According to r2SCAN+rVV10, melt-quenched amorphous Ge₅Se₂₄S₇₁ (at.%) (remark: a learned potential made the glass) has a vibrational entropy at 300 K of 4.27 k_B per atom and a zero point energy EZP of 38.4 meV/atom. At the PBEsol+DMFT level, Pd3PtNi6 (Pm) (Pm order with 18% unlike pairs) (remark: doubtful: differences from other cells or methods may come from unequal k-meshes, smearings or other settings) shows a Sommerfeld coefficient γ of 167.4 mJ/(mol K²). According to PBEsol+DMFT, IrNi₃Y₂ (#166) has a Sommerfeld coefficient γ of 21.546 mJ/(mol K²). According to r2SCAN+rVV10, AsLaSrTe (#160) has a constant-volume heat capacity at 50 K of 46.8 J/(mol K), a constant-volume heat capacity at 100 K of 80.0 J/(mol K), a constant-volume heat capacity at 200 K of 94.0 J/(mol K), a constant-volume heat capacity at 298 K of 97.2 J/(mol K), a constant-volume heat capacity at 600 K of 99.2 J/(mol K) and a constant-volume heat capacity at 1000 K of 99.6 J/(mol K). At the DFT (r2SCAN) level, MnRu₅Ti₄ (#123) shows a ΔE_hull of 6 meV/atom, an energy of cohesion of 6.03 eV per atom, a DOS at EF of 0.35 per eV per atom, a Sommerfeld parameter γ from the bare DOS at EF of 8.3 mJ/(mol K²) and a calculated density of 8.72 g/cm3. At the r2SCAN+rVV10 level, BiCa₃P (#62) shows a S_vib(50 K) of 30.0 J/(mol K), a S_vib(100 K) of 75.0 J/(mol K), a S_vib(200 K) of 143.0 J/(mol K), a S_vib(298 K) of 188.5 J/(mol K), a S_vib(600 K) of 273.0 J/(mol K) and a S_vib(1000 K) of 336.0 J/(mol K). At the DFT (r2SCAN) level, Sc2MgCo2 (P4/m) shows a ΔE_hull of 125 meV/atom, an energy of cohesion of 3.96 eV per atom, a DOS at EF of 0.37 per eV per atom, a Sommerfeld parameter γ from the bare DOS at EF of 4.40 mJ/(mol K²) and a calculated density of 4.44 g/cm3. According to DFT (r2SCAN), NOSe₂Tb₃ (#12) has a S_vib(50 K) of 23.8 J/(mol K), a S_vib(100 K) of 74.9 J/(mol K), a S_vib(200 K) of 156.8 J/(mol K), a S_vib(298 K) of 215.6 J/(mol K), a S_vib(600 K) of 329.0 J/(mol K) and a S_vib(1000 K) of 416.5 J/(mol K). At the r2SCAN+rVV10 level, melt-quenched amorphous Ge₇As₇Te₆₃S₂₃ (at.%) (remark: a learned potential made the glass; the alloy has partly unmixed) shows a vibrational entropy at 300 K of 5.42 k_B per atom and a zero point energy EZP of 24.3 meV/atom. At the DFT (r2SCAN) level, Au₅Ca₃Ga₆ (#59) shows a ΔE_hull of 6 meV/atom, an energy of cohesion of 3.50 eV per atom, a DOS at EF of 0.35 per eV per atom, a Sommerfeld parameter γ from the bare DOS at EF of 11.6 mJ/(mol K²), a calculated density of 9.27 g/cm3 and a ΔHf (incl. SOC) of -0.629 eV per atom. According to r2SCAN+rVV10, Te₄Ti₂Zr (#12) has a ΔE_hull of 21 meV/atom, an energy of cohesion of 4.61 eV per atom, a DOS at EF of 0.45 per eV per atom, a Sommerfeld parameter γ from the bare DOS at EF of 7.42 mJ/(mol K²), a calculated density of 6.43 g/cm3 and a ΔHf (incl. SOC) of -0.916 eV per atom. At the r2SCAN+U level, orthorhombic F₆FeLi₃ shows a constant-volume heat capacity at 50 K of 25 J/(mol K), a constant-volume heat capacity at 100 K of 83 J/(mol K), a constant-volume heat capacity at 200 K of 167 J/(mol K), a constant-volume heat capacity at 298 K of 204 J/(mol K), a constant-volume heat capacity at 600 K of 236 J/(mol K) and a constant-volume heat capacity at 1000 K of 245 J/(mol K). According to DFT (r2SCAN), GeNb₃Si₂Ti₃ (#189) has a ΔE_hull of 19 meV/atom, an energy of cohesion of 5.86 eV per atom, a DOS at EF of 0.61 per eV per atom, a Sommerfeld parameter γ from the bare DOS at EF of 12.96 mJ/(mol K²) and a calculated density of 6.33 g/cm3. According to r2SCAN+U, CrO₈P₂Tl (#148) has a ΔE_hull of 119 meV/atom, a DOS at EF of 0.29 per eV per atom, a Sommerfeld parameter γ from the bare DOS at EF of 8.3 mJ/(mol K²), a calculated density of 5.02 g/cm3 and a ΔHf (incl. SOC) of -2.032 eV per atom. At the PBEsol+DMFT level, Li₇Rh (#225) ([001]–[110] shear strain: +2.25%) shows a Sommerfeld coefficient γ of 7.488 mJ/(mol K²). According to DFT (r2SCAN), LaRh₉Sr₂ (#166) has a ΔE_hull of 18 meV/atom, an energy of cohesion of 5.01 eV per atom, a DOS at EF of 0.86 per eV per atom, a Sommerfeld parameter γ from the bare DOS at EF of 24.4 mJ/(mol K²) and a calculated density of 9.43 g/cm3. According to DFT (r2SCAN), InAsO3 (R3m) has a constant-volume heat capacity at 50 K of 22.0 J/(mol K), a constant-volume heat capacity at 100 K of 47.0 J/(mol K), a constant-volume heat capacity at 200 K of 79.0 J/(mol K), a constant-volume heat capacity at 298 K of 96.5 J/(mol K), a constant-volume heat capacity at 600 K of 116.0 J/(mol K) and a constant-volume heat capacity at 1000 K of 121.5 J/(mol K). According to DFT (r2SCAN), B₂Ni₃Ru (#12) has a ΔE_hull of 80 meV/atom, an energy of cohesion of 5.64 eV per atom, a DOS at EF of 0.67 per eV per atom, a Sommerfeld parameter γ from the bare DOS at EF of 9.48 mJ/(mol K²) and a calculated density of 8.86 g/cm3. According to DFT (PBEsol), ordered Sn₀.₂₅Si₀.₇₅ (#63) has a lowest ω_opt(Γ) (< 0 if imaginary) of 51.58 cm-1, a mean linear expansion coefficient α at 300 K of 3.258 ×10⁻⁶ K⁻¹, a Grüneisen parameter at 300 K of 0.486, a heat capacity at 300 K under constant pressure of 21.28 J/(mol K) and an entropy at 298.15 K of 25.55 J/(mol K). At the DFT (r2SCAN) level, LiRh₃Sn₅ (#57) shows a ΔE_hull of 0.0 meV/atom, an energy of cohesion of 4.27 eV per atom, a DOS at EF of 0.28 per eV per atom, a Sommerfeld parameter γ from the bare DOS at EF of 5.94 mJ/(mol K²), a calculated density of 8.83 g/cm3 and a ΔHf (incl. SOC) of -0.466 eV per atom. At the harmonic phonons (r2SCAN, with PBEsol+U's Born charges) level, Ca₂O₃V (#164) shows an isochoric heat capacity at 298 K from r2SCAN harmonic lattice dynamics of 121.8 J/(mol K). At the PBEsol+DMFT level, Co₂Sc₄Sn₅ (#12) (using the Y₄Co₂Sn₅ cell parameters) shows a Sommerfeld coefficient γ of 24.93 mJ/(mol K²). According to DFT (r2SCAN), AgCoS2 (R-3m) has a S_vib(50 K) of 16.8 J/(mol K), a S_vib(100 K) of 38.8 J/(mol K), a S_vib(200 K) of 80.4 J/(mol K), a S_vib(298 K) of 112.8 J/(mol K), a S_vib(600 K) of 177.6 J/(mol K) and a S_vib(1000 K) of 227.6 J/(mol K). According to PBEsol+DMFT, a (100)-oriented Fe₂GePY surface (#107) (3.9 Å thick layer) has a Sommerfeld coefficient γ of 49.350 mJ/(mol K²).